Simulation summary

| formula | symmetry | system | theory | empty surface states below conduction bottom [eV] | tensile surface stress averaged over directions [N/m] |
|---|---|---|---|---|---|
| Bi3(TeO6)(BO3) | P63 | (10-10) face, top layer half a plane of O, then half a plane of O and O | r2SCAN | 0.24 | 1.1 |
| Mg2C | Fm-3m | (331) face, top layer Mg, then C | r2SCAN | 0.12 | 1.7 |
| Li3Ba2NbN4 | C2/c | (001) face, top layer Li, then BaN | r2SCAN | 0.82 | 0.1 |
| PdP2O6 | Pmna | (210) face, top layer half a plane of O, then PO | r2SCAN | 1.03 | 0.4 |
| MnSc2TeO8 | Cmmm | (010) face, top layer 2 O, then MnSc2TeO4 | r²SCAN+U | 0.19 | 1.3 |
| NiSn(SO4)2 | C2/m | (001) surface, ending in half a plane of Sn over O | r²SCAN+U | 0.17 | 0.1 |